α-cobalt (Co) (P63/mmc) by PBEsol+DMFT -> Sommerfeld coefficient γ 12.68 mJ/(mol K²) [observed: Sommerfeld coefficient = 4.7 mJ/(mol K²) (hex)]
monoclinic AlCa2MoO6 (P21/c) by r2SCAN+U -> S_vib at 50 K 6 J/(mol K), S_vib at 100 K 33 J/(mol K), S_vib at 200 K 107 J/(mol K), S_vib at 298 K 174 J/(mol K), S_vib at 600 K 323 J/(mol K), S_vib at 1000 K 444 J/(mol K)
tetragonal Al2CaCu4 (I4/mmm) by r2SCAN -> E_hull 30 meV/atom, cohesive energy 3.80 eV per atom, total density of states (TDOS) at EF 0.30 per eV per atom, bare Sommerfeld coefficient 4.90 mJ/(mol K²), D_calc 5.55 g/cm3
orthorhombic GeMnO4Zn (Pnma) by r2SCAN+U -> CV at 50 K 22.4 J/(mol K), CV at 100 K 61.6 J/(mol K), CV at 200 K 110.6 J/(mol K), CV at 298 K 135.8 J/(mol K), CV at 600 K 162.4 J/(mol K), CV at 1000 K 170.1 J/(mol K)
monoclinic Ni5Rh4Zn (C2/m) by r2SCAN -> E_hull 64 meV/atom, cohesive energy 4.67 eV per atom, total density of states (TDOS) at EF 1.03 per eV per atom, bare Sommerfeld coefficient 24.3 mJ/(mol K²), D_calc 10.41 g/cm3
hexagonal IrTa3Zr2 (P63/mmc) by r2SCAN -> E_hull 0.0 meV/atom, cohesive energy 7.48 eV per atom, total density of states (TDOS) at EF 0.58 per eV per atom, bare Sommerfeld coefficient 8.16 mJ/(mol K²), D_calc 13.14 g/cm3, formation energy with SOC -0.426 eV per atom
tetragonal GaMn2NNi (P4/mmm) by r2SCAN -> E_hull 131 meV/atom, cohesive energy 4.11 eV per atom, total density of states (TDOS) at EF 0.33 per eV per atom, bare Sommerfeld coefficient 3.90 mJ/(mol K²), D_calc 7.17 g/cm3
Ti2ZnC (R-3m) by r2SCAN -> E_hull 35 meV/atom, cohesive energy 5.26 eV per atom, total density of states (TDOS) at EF 0.54 per eV per atom, bare Sommerfeld coefficient 5.12 mJ/(mol K²), D_calc 5.31 g/cm3